Task: estimate the r2SCAN meta-GGA result for TiVB2 (No. 123) (fixed TiVC2 cell).
Answer: density of states within about 0.2 eV of the Fermi level 0.318 states/eV per atom and mean Fermi velocity 6.883 10⁵ m/s

Task: estimate the r2SCAN+rVV10 result for Au2HgAs2 (No. 63).
Answer: energy of formation 0.0 eV per atom

Experimentally, bulk Cu2O (Pn-3m) has a band gap of 2.02 eV.
Q: What does HSE06 hybrid DFT give for the (111) face of cuprite (Cu2O) (film 7.4 angstroms in thickness)?
A: The calculated band gap is 1.9 eV.

Q: What does r2SCAN meta-GGA give for Mg2AlB2 (No. 187)?
A: The bulk modulus is 90 GPa.